Within r2SCAN+U, LuCu3Fe4O12 [Im-3] is found to have a me* of 13.00 m_e.